compound & symmetry & system & theory & remark & result \\
\hline
HfSn2Se6 & - & 2D sheet & r2SCAN & - & electron affinity (EA) 5.7 eV \\
BaAgScSe2S & Cmcm & - & r2SCAN + SOC & - & intrinsic Seebeck coefficient at 600 K with DOS scattering 362 μV/K; intrinsic Seebeck coefficient at 900 K with DOS scattering 192 μV/K \\
LaCu2O4 & C2/m & - & r2SCAN+U & - & max. atomic moment 0.63 μB; magnetisation μ_0M 0.00 T; magnetic energy difference ΔE = E_other − E_FM (lowest-energy other order) -14.1 meV per magnetic atom \\
SrYIn2 & P4/mmm & - & r2SCAN & metallic, and in good metals electrons carry most of the heat & Pugh's ratio B/G 1.96; longitudinal elastic wave velocity (v_l) 3.56 km/s; transverse speed of sound 1.96 km/s; Debye velocity 2.18 km/s; Debye temperature 210 K; minimum phonon thermal conductivity 0.43 W m⁻¹ K⁻¹ \\
Ti8C4O3N & R-3m & - & r2SCAN & - & volume per atom 10 Å3/atom \\
beta-GeS2 & P21/c & N on S's site, site 4e at 0.07 0.17 0.6 & r2SCAN+rVV10 with HSE06 band edges & - & emission FWHM at 300 K for electron capture in charge state 0 0.44 eV \\
TaNbMn2 & P4/mmm & - & r2SCAN & - & Ta 5d PDOS at E_F (states/eV/Ta atom) 0.14; Nb 4d PDOS at E_F (states/eV/Nb atom) 0.18; Mn 3d PDOS at E_F (states/eV/Mn atom) 0.25 \\
Fe2Re4O16(O2)·12H2O & P-1 & - & r2SCAN+rVV10 & - & volume per atom 11 Å3/atom \\
Ag2CdGeSe2Te2 & C2 & ε_[010] = +1%, uniaxial & HSE06 & - & calculated bandgap energy 0.7 eV \\
KTaWO6 & Ima2 & - & r2SCAN & - & effective electron mass in the a direction 1.2 m_0; electron effective mass along b 2.0 m_0; electron effective mass along [001] 2.2 m_0 \\
InAl3P3Sb & Pmm2 & uniaxial strain ∥ [001]: +2%, transverse dimensions constant & PBEsol & doubtful & electron band mass 0.30 m_0 \\
Cu2BeSiS4 & I-42m & - & r2SCAN & - & Pugh's ratio B/G 2.07; longitudinal elastic wave velocity (v_l) 6.50 km/s; transverse speed of sound 3.52 km/s; Debye velocity 3.93 km/s; Debye temperature 459 K; minimum phonon thermal conductivity 1.2 W m⁻¹ K⁻¹ \\
Cd4HgSeTe4 & I-4 & ε_[110] = -2.4%, uniaxial & r2SCAN & without LO-TO splitting & highest phonon wavenumber at q = 0 (without LO–TO splitting) 173 cm⁻¹ \\
InAlO2 & R-3m & - & r2SCAN + SOC & The undoped crystal's own electrons and holes change the coefficient by 10 μV/K or more up to 10¹⁸ per cm³ at 300 K, up to 10¹⁹ at 600 K and up to 10¹⁹ at 900 K, and the second set's often at heavier doping and lower temperature too. Those values hang on the gap, and on giving electrons and holes the same relaxation time. r2SCAN usually makes a gap too narrow. HSE06 gives these bands a gap of 0.38 eV & intrinsic conductivity per unit relaxation time (σ/τ) at T = 300 K 0.12 ×10¹⁸ per Ω m s; intrinsic conductivity per unit relaxation time (σ/τ) at T = 600 K 2.6 ×10¹⁸ per Ω m s; intrinsic conductivity per unit relaxation time (σ/τ) at T = 900 K 8.4 ×10¹⁸ per Ω m s \\
InAsSe3 & Cmc21 & - & r2SCAN+rVV10 & without LO-TO splitting & highest phonon wavenumber at q = 0 (without LO–TO splitting) 250 cm⁻¹ \\
Fe2RhAu & Pmmm & - & r2SCAN & - & magnetisation μ_0M 1.47 T; spin polarization P at the Fermi energy -66 % \\